DFT results

Within LDA, GaIn₃As₂Sb₂ (No. 8) is found to have a cell volume of 464.7 Å³ and a number of formula units Z of 2.
Within r²SCAN, ZnBaKF₆ (No. 149) is found to have a cell volume (9 atoms) of 160.7 Å³.